When orthorhombic C3H9F6N3O2V2 (space group P2221) is calculated with r²SCAN+U+rVV10 and HSE06 (remark: has imaginary modes), the optical permittivity ε_opt is 2.36, the refractive index n is 1.54, the Δn is 0.067, the below-bandgap Fresnel reflectance is 0.045, the electronic polarizability is 18.3 Å³ per formula unit and the highest polar longitudinal optical phonon frequency is 3393 cm-1.